Computed values

Compound  Space group  Method  Remark  Result
cubic CoW  No. 221  WC  not the ground state  unit cell volume (Z = 1) 26.48 Å³
tetragonal NaLiInGaS4  No. 82  PBEsol  -  unit cell volume 369.7 Å³; number of formula units Z 2
Ta2NbN3  P-6m2  PBEsol  -  unit cell volume (Z = 2) 127.2 Å³
MgHg2O3  Immm  r2SCAN  doubtful: it relaxed to a cell whose proportions differ from the given one's by over 8%  unit cell volume 160.1 Å³; number of formula units Z 2; volume per atom 13.34 Å³
monoclinic Nb2Te3  No. 12  r2SCAN+rVV10  -  unit cell volume 495.6 Å³; number of atoms in the cell 20
orthorhombic Fe3PtPd2  No. 65  r2SCAN  -  unit cell volume (12 atoms) 165.2 Å³
tetragonal Ba3Mn9Sb2As6  No. 119  r2SCAN+rVV10  -  unit cell volume (Z = 2) 935.6 Å³; volume per atom 23.39 Å³
Cs2PbF6  Fm-3m  PBE+D3(BJ)  -  unit cell volume (Z = 4) 818.9 Å³